Simulation summary

r2SCAN meta-GGA gives Be2Cd2S3Se in R3m, rhombohedral a volume of the conventional unit cell (hexagonal axes) of 488.9 Å³, a number of atoms in the cell of 24 and a volume per atom of 20.37 Å³.
r2SCAN meta-GGA gives MnTiSi2 in Pbam, orthorhombic a conventional cell volume (Z = 12) of 632.2 Å³.
r²SCAN+rVV10 gives MoWAs2Br2 in P3m1, trigonal a unit cell volume of 123.4 Å³, a number of formula units Z of 1 and a volume per atom of 20.57 Å³.
HSEsol gives W2VTi in F-43m, cubic a cell volume (Z = 4) of 237.7 Å³.
r²SCAN+U predicts that USrK2Cl8 in P2/m, monoclinic has a unit cell volume of 412.8 Å³ and a number of atoms in the cell of 12.
r2SCAN meta-GGA gives In3Pd2RhMg3 in P-62m, hexagonal a unit cell volume (Z = 1) of 166.2 Å³ and a volume per atom of 18.47 Å³.
rev-vdW-DF2 predicts that TeSe in P1, triclinic has a volume of the conventional unit cell of 173.8 Å³ and a number of formula units Z of 3.
HSEsol predicts that Ga2PbTe2Se2 in Cccm, orthorhombic has a volume of the conventional unit cell of 796.6 Å³, a number of atoms in the cell of 28 and a volume per atom of 28.45 Å³.